IrWO6 [P21/c], calculated at 300 K
functional: r2SCAN
100 × F_cubic/F_harmonic at classical thermal displacements: 14
percentage contribution of four-phonon processes to the scattering of heat-carrying phonons: 7
percentage of κ_lat carried by phonon coherences: 5